Calculated properties

We ran PBE on LaMn2Ge2C (P4/mmm) and found that its cell volume is 89.06 Å³ and its number of formula units Z is 1.

We ran SCAN+rVV10 on intermetallic TiCuAg (#107) and found that its volume of the unit cell (Z = 2) is 88.38 Å³.